Computed values

Within DFT-r2SCAN, the (110) surface of GdBiO4 (space group C2/c) (ending in O over Bi) is found to have an occupied surface-state energy relative to the VBM of 0.52 eV and a mean tensile surface stress (τ11 + τ22)/2 of -0.3 N/m.
the (101̄4) FeGaF₆ surface (space group R3̄, #148) (terminated by 2 F over FeGaF₂) was studied in r2SCAN+U, where its occupied surface-state energy relative to the VBM equals 1.06 eV and its mean tensile surface stress (τ11 + τ22)/2 equals -0.2 N/m.
Within DFT-r2SCAN, the (101̄4) KYO₂ surface (space group R3̄m, #166) (terminated by O over KY) is found to have an occupied surface-state energy relative to the VBM of 0.26 eV and a mean tensile surface stress (τ11 + τ22)/2 of 1.1 N/m.
Within DFT-r2SCAN, the (011) ZnH₂Se₂O₈ surface (space group P2₁/c, #14) (terminated by O (out of H₂O) over O, Se, 2 H (out of H₂O) and 2 O) is found to have an occupied surface-state energy relative to the VBM of 0.39 eV and a mean tensile surface stress (τ11 + τ22)/2 of 0.4 N/m.